DFT results

Task: estimate the r2SCAN result for Mn2CrSe4 in P1.
Answer: n(Cr 3d) per atom summed over filled states 4.8, centroid of the occupied Cr 3d PDOS (EF = 0) -2.26 eV, n(Mn 3d) per atom summed over filled states 5.4, centroid of the occupied Mn 3d PDOS (EF = 0) -3.48 eV, n(Se 4p) per atom summed over filled states 4.6 and centroid of the occupied Se 4p PDOS (EF = 0) -3.28 eV

Task: estimate the r2SCAN result for Mg5Ni9P7 in P-6.
Answer: n(Ni 3d) per atom summed over filled states 8.9, centroid of the occupied Ni 3d PDOS (EF = 0) -2.45 eV, n(P 3p) per atom summed over filled states 4.3 and centroid of the occupied P 3p PDOS (EF = 0) -4.88 eV

Task: estimate the r2SCAN result for tetragonal Mn₂Ni₄Zn₂C in #139.
Answer: n(Mn 3d) per atom summed over filled states 5.7, centroid of the occupied Mn 3d PDOS (EF = 0) -2.82 eV, n(Ni 3d) per atom summed over filled states 8.8, centroid of the occupied Ni 3d PDOS (EF = 0) -2.29 eV, n(Zn 3d) per atom summed over filled states 10 and centroid of the occupied Zn 3d PDOS (EF = 0) -7.37 eV

Task: estimate the r2SCAN+rVV10 result for monoclinic K₂NaInCl₆ in #14.
Answer: n(K 3p) per atom summed over filled states 6.0, band center ε_3p − E_VBM of occupied K states -10.84 eV, n(In 5s) per atom summed over filled states 0.8, band center ε_5s − E_VBM of occupied In states -5.66 eV, n(In 5p) per atom summed over filled states 1.4 and n(Cl 3p) per atom summed over filled states 5.6

Q: What does r2SCAN give for trigonal BaLaIrO₆ in #149?
A: The n(Ba 5p) per atom summed over filled states is 5.9, the centroid of the occupied Ba 5p PDOS (EF = 0) is -11.19 eV, the n(La 5d) per atom summed over filled states is 1.1, the centroid of the occupied La 5d PDOS (EF = 0) is -3.25 eV, the n(La 4f) per atom summed over filled states is 0.3 and the centroid of the occupied La 4f PDOS (EF = 0) is -1.98 eV.

Q: What does r2SCAN give for hexagonal LuCuSn in #194?
A: The n(Lu 5d) per atom summed over filled states is 2.2, the centroid of the occupied Lu 5d PDOS (EF = 0) is -2.75 eV, the n(Lu 4f) per atom summed over filled states is 14, the centroid of the occupied Lu 4f PDOS (EF = 0) is -5.42 eV, the n(Cu 3d) per atom summed over filled states is 9.7 and the centroid of the occupied Cu 3d PDOS (EF = 0) is -3.33 eV.

Q: What does r2SCAN give for rhombohedral Mg₂Ir₃Sn in #166?
A: The n(Ir 5d) per atom summed over filled states is 8.2, the centroid of the occupied Ir 5d PDOS (EF = 0) is -2.74 eV, the n(Sn 5s) per atom summed over filled states is 1.4, the centroid of the occupied Sn 5s PDOS (EF = 0) is -8.72 eV, the n(Sn 5p) per atom summed over filled states is 3.0 and the centroid of the occupied Sn 5p PDOS (EF = 0) is -4.53 eV.

Task: estimate the r2SCAN+rVV10 result for BiHg2I2 in P-1.
Answer: n(I 5p) per atom summed over filled states 5.5 and band center ε_5p − E_VBM of occupied I states -1.85 eV

Q: What does r2SCAN give for Ca8Pd5Au in I-4?
A: The n(Pd 4d) per atom summed over filled states is 9.7, the centroid of the occupied Pd 4d PDOS (EF = 0) is -2.86 eV, the n(Au 5d) per atom summed over filled states is 9.9 and the centroid of the occupied Au 5d PDOS (EF = 0) is -4.94 eV.

Q: What does r2SCAN give for tetragonal U₃Al₂Si₃ in #108?
A: The n(Si 3p) per atom summed over filled states is 2.6 and the centroid of the occupied Si 3p PDOS (EF = 0) is -2.66 eV.

Task: estimate the r2SCAN result for orthorhombic Y₃CoSn₂ in #62.
Answer: n(Sn 5p) per atom summed over filled states 3.3 and centroid of the occupied Sn 5p PDOS (EF = 0) -2.25 eV

Task: estimate the r2SCAN result for tetragonal BiZrSi₂O₈ in #119.
Answer: n(Bi 6s) per atom summed over filled states 1.5, centroid of the occupied Bi 6s PDOS (EF = 0) -8.34 eV, n(Bi 6p) per atom summed over filled states 1.1, centroid of the occupied Bi 6p PDOS (EF = 0) -5.38 eV, n(Zr 4d) per atom summed over filled states 1.7 and centroid of the occupied Zr 4d PDOS (EF = 0) -4.40 eV